Calculated properties

Within DFT-r2SCAN, YMg2SnN (P4/mmm, #123) is found to have a Drude plasma frequency of 0.98 eV, an rms electron group velocity at E_F of 4.05 ×10⁵ m/s, a ρλ of 239 ×10⁻¹⁶ Ω m², a plasma frequency along the direction where it is lowest of 0.37 eV, a Drude plasma energy (maximum over directions) of 1.17 eV and a product of resistivity and electron mean free path along the most favourable axis of 173 ×10⁻¹⁶ Ω m².

Within DFT-r2SCAN, Zr2InB2 (Cmmm, #65) is found to have a Drude plasma frequency of 4.21 eV, an rms electron group velocity at E_F of 5.52 ×10⁵ m/s, a ρλ of 16.9 ×10⁻¹⁶ Ω m², a plasma frequency along the direction where it is lowest of 3.79 eV, a Drude plasma energy (maximum over directions) of 4.67 eV and a product of resistivity and electron mean free path along the most favourable axis of 14.3 ×10⁻¹⁶ Ω m².

Within DFT-r2SCAN, Ba3Ag2PuO9 (P-3m1, #164) is found to have a Drude plasma frequency of 1.55 eV, an rms electron group velocity at E_F of 3.11 ×10⁵ m/s, a ρλ of 67.7 ×10⁻¹⁶ Ω m², a plasma frequency along the direction where it is lowest of 0.48 eV, a Drude plasma energy (maximum over directions) of 1.87 eV and a product of resistivity and electron mean free path along the most favourable axis of 47.2 ×10⁻¹⁶ Ω m².

Zn13Ga3 (Amm2, #38) was studied in DFT-r2SCAN, where its Drude plasma frequency equals 6.40 eV, its rms electron group velocity at E_F equals 10.2 ×10⁵ m/s, its ρλ equals 13.1 ×10⁻¹⁶ Ω m², its plasma frequency along the direction where it is lowest equals 6.27 eV, its Drude plasma energy (maximum over directions) equals 6.64 eV and its product of resistivity and electron mean free path along the most favourable axis equals 12.3 ×10⁻¹⁶ Ω m².

ordered Hf0.5Zr0.5Pd (Amm2, #38) was studied in DFT-r2SCAN, where its Drude plasma frequency equals 3.51 eV, its rms electron group velocity at E_F equals 4.19 ×10⁵ m/s, its ρλ equals 17.8 ×10⁻¹⁶ Ω m², its plasma frequency along the direction where it is lowest equals 3.32 eV, its Drude plasma energy (maximum over directions) equals 3.78 eV and its product of resistivity and electron mean free path along the most favourable axis equals 15.2 ×10⁻¹⁶ Ω m².

Within DFT-r2SCAN, YFe2Al2C (P4/mmm, #123) is found to have a Drude plasma frequency of 3.03 eV, an rms electron group velocity at E_F of 3.61 ×10⁵ m/s, a ρλ of 20.8 ×10⁻¹⁶ Ω m², a plasma frequency along the direction where it is lowest of 2.84 eV, a Drude plasma energy (maximum over directions) of 3.13 eV and a product of resistivity and electron mean free path along the most favourable axis of 20.0 ×10⁻¹⁶ Ω m².

DyRh2Ge2 (I4/mmm, #139) was studied in DFT-r2SCAN, where its Drude plasma frequency equals 4.07 eV, its rms electron group velocity at E_F equals 4.63 ×10⁵ m/s, its ρλ equals 16.2 ×10⁻¹⁶ Ω m², its plasma frequency along the direction where it is lowest equals 3.43 eV, its Drude plasma energy (maximum over directions) equals 5.11 eV and its product of resistivity and electron mean free path along the most favourable axis equals 11.2 ×10⁻¹⁶ Ω m².

BaCa2MgAu4 (R-3m, #166) was studied in DFT-r2SCAN, where its Drude plasma frequency equals 3.57 eV, its rms electron group velocity at E_F equals 4.71 ×10⁵ m/s, its ρλ equals 19.4 ×10⁻¹⁶ Ω m², its plasma frequency along the direction where it is lowest equals 3.42 eV, its Drude plasma energy (maximum over directions) equals 3.64 eV and its product of resistivity and electron mean free path along the most favourable axis equals 18.7 ×10⁻¹⁶ Ω m².

Within DFT-r2SCAN, TiV (Pm, #6) is found to have a Drude plasma frequency of 1.71 eV, an rms electron group velocity at E_F of 1.40 ×10⁵ m/s, a ρλ of 26.2 ×10⁻¹⁶ Ω m², a plasma frequency along the direction where it is lowest of 1.62 eV, a Drude plasma energy (maximum over directions) of 1.76 eV and a product of resistivity and electron mean free path along the most favourable axis of 24.4 ×10⁻¹⁶ Ω m².

Within DFT-r2SCAN, CaCu6Zn6 (Immm) is found to have a Drude plasma frequency of 5.51 eV, an rms electron group velocity at E_F of 7.39 ×10⁵ m/s, a ρλ of 12.9 ×10⁻¹⁶ Ω m², a plasma frequency along the direction where it is lowest of 5.19 eV, a Drude plasma energy (maximum over directions) of 6.04 eV and a product of resistivity and electron mean free path along the most favourable axis of 11.3 ×10⁻¹⁶ Ω m².

MnNb3S6 (P6322, #182) was studied in DFT-r2SCAN, where its Drude plasma frequency equals 2.11 eV, its rms electron group velocity at E_F equals 3.11 ×10⁵ m/s, its ρλ equals 35.6 ×10⁻¹⁶ Ω m², its plasma frequency along the direction where it is lowest equals 1.15 eV, its Drude plasma energy (maximum over directions) equals 2.46 eV and its product of resistivity and electron mean free path along the most favourable axis equals 26.1 ×10⁻¹⁶ Ω m².

SrZn3Al (I4mm) was studied in DFT-r2SCAN, where its Drude plasma frequency equals 5.99 eV, its rms electron group velocity at E_F equals 8.07 ×10⁵ m/s, its ρλ equals 11.5 ×10⁻¹⁶ Ω m², its plasma frequency along the direction where it is lowest equals 5.95 eV, its Drude plasma energy (maximum over directions) equals 6.07 eV and its product of resistivity and electron mean free path along the most favourable axis equals 11.0 ×10⁻¹⁶ Ω m².

Within DFT-r2SCAN, CaMg4Pd15 (P4/mmm, #123) is found to have a Drude plasma frequency of 4.64 eV, an rms electron group velocity at E_F of 3.81 ×10⁵ m/s, a ρλ of 11.0 ×10⁻¹⁶ Ω m², a plasma frequency along the direction where it is lowest of 4.13 eV, a Drude plasma energy (maximum over directions) of 4.88 eV and a product of resistivity and electron mean free path along the most favourable axis of 10.2 ×10⁻¹⁶ Ω m².

Within DFT-r2SCAN, Ag2Au8Si (Imm2) is found to have a Drude plasma frequency of 5.01 eV, an rms electron group velocity at E_F of 9.16 ×10⁵ m/s, a ρλ of 18.6 ×10⁻¹⁶ Ω m², a plasma frequency along the direction where it is lowest of 3.47 eV, a Drude plasma energy (maximum over directions) of 6.20 eV and a product of resistivity and electron mean free path along the most favourable axis of 12.2 ×10⁻¹⁶ Ω m².

Within DFT-r2SCAN, HfZrTa2Si2 (I4mm) is found to have a Drude plasma frequency of 4.27 eV, an rms electron group velocity at E_F of 5.62 ×10⁵ m/s, a ρλ of 16.5 ×10⁻¹⁶ Ω m², a plasma frequency along the direction where it is lowest of 3.54 eV, a Drude plasma energy (maximum over directions) of 4.60 eV and a product of resistivity and electron mean free path along the most favourable axis of 14.9 ×10⁻¹⁶ Ω m².

SrLaAu (Cmcm, #63) was studied in DFT-r2SCAN, where its Drude plasma frequency equals 3.04 eV, its rms electron group velocity at E_F equals 3.39 ×10⁵ m/s, its ρλ equals 20.0 ×10⁻¹⁶ Ω m², its plasma frequency along the direction where it is lowest equals 2.46 eV, its Drude plasma energy (maximum over directions) equals 3.82 eV and its product of resistivity and electron mean free path along the most favourable axis equals 13.7 ×10⁻¹⁶ Ω m².

Within DFT-r2SCAN, Zr3Mn2Ni4 (P-1, #2) is found to have a Drude plasma frequency of 2.67 eV, an rms electron group velocity at E_F of 2.21 ×10⁵ m/s, a ρλ of 17.8 ×10⁻¹⁶ Ω m², a plasma frequency along the direction where it is lowest of 2.56 eV, a Drude plasma energy (maximum over directions) of 2.81 eV and a product of resistivity and electron mean free path along the most favourable axis of 15.9 ×10⁻¹⁶ Ω m².

Within DFT-r2SCAN, La3ZnSi2 (Pnma, #62) is found to have a Drude plasma frequency of 1.28 eV, an rms electron group velocity at E_F of 1.86 ×10⁵ m/s, a ρλ of 63.0 ×10⁻¹⁶ Ω m², a plasma frequency along the direction where it is lowest of 0.88 eV, a Drude plasma energy (maximum over directions) of 1.44 eV and a product of resistivity and electron mean free path along the most favourable axis of 48.5 ×10⁻¹⁶ Ω m².

Within r2SCAN+rVV10, Mg2In2Bi3 (P-1, #2) is found to have a Drude plasma frequency of 4.04 eV, an rms electron group velocity at E_F of 8.25 ×10⁵ m/s, a ρλ of 26.8 ×10⁻¹⁶ Ω m², a plasma frequency along the direction where it is lowest of 2.19 eV, a Drude plasma energy (maximum over directions) of 5.31 eV and a product of resistivity and electron mean free path along the most favourable axis of 16.4 ×10⁻¹⁶ Ω m².

Within DFT-r2SCAN, TiAu4Zn5 (P4/mmm, #123) is found to have a Drude plasma frequency of 5.97 eV, an rms electron group velocity at E_F of 8.74 ×10⁵ m/s, a ρλ of 12.7 ×10⁻¹⁶ Ω m², a plasma frequency along the direction where it is lowest of 4.80 eV, a Drude plasma energy (maximum over directions) of 6.47 eV and a product of resistivity and electron mean free path along the most favourable axis of 11.1 ×10⁻¹⁶ Ω m².

MnRhTiO6 (P-31c, #163) was studied in r2SCAN+U, where its Drude plasma frequency equals 0.95 eV, its rms electron group velocity at E_F equals 1.59 ×10⁵ m/s, its ρλ equals 89.1 ×10⁻¹⁶ Ω m², its plasma frequency along the direction where it is lowest equals 0.92 eV, its Drude plasma energy (maximum over directions) equals 0.97 eV and its product of resistivity and electron mean free path along the most favourable axis equals 84.3 ×10⁻¹⁶ Ω m².

Within DFT-r2SCAN, LaMgIrZn2 (Imm2, #44) is found to have a Drude plasma frequency of 4.33 eV, an rms electron group velocity at E_F of 5.81 ×10⁵ m/s, a ρλ of 16.4 ×10⁻¹⁶ Ω m², a plasma frequency along the direction where it is lowest of 4.10 eV, a Drude plasma energy (maximum over directions) of 4.50 eV and a product of resistivity and electron mean free path along the most favourable axis of 14.9 ×10⁻¹⁶ Ω m².

PtAg8Au2 (Immm, #71) was studied in DFT-r2SCAN, where its Drude plasma frequency equals 6.15 eV, its rms electron group velocity at E_F equals 9.79 ×10⁵ m/s, its ρλ equals 13.4 ×10⁻¹⁶ Ω m², its plasma frequency along the direction where it is lowest equals 5.80 eV, its Drude plasma energy (maximum over directions) equals 6.66 eV and its product of resistivity and electron mean free path along the most favourable axis equals 12.0 ×10⁻¹⁶ Ω m².

Within DFT-r2SCAN, CaAu3AlSn (C2/c, #15) is found to have a Drude plasma frequency of 3.92 eV, an rms electron group velocity at E_F of 6.50 ×10⁵ m/s, a ρλ of 22.5 ×10⁻¹⁶ Ω m², a plasma frequency along the direction where it is lowest of 2.98 eV, a Drude plasma energy (maximum over directions) of 5.04 eV and a product of resistivity and electron mean free path along the most favourable axis of 14.9 ×10⁻¹⁶ Ω m².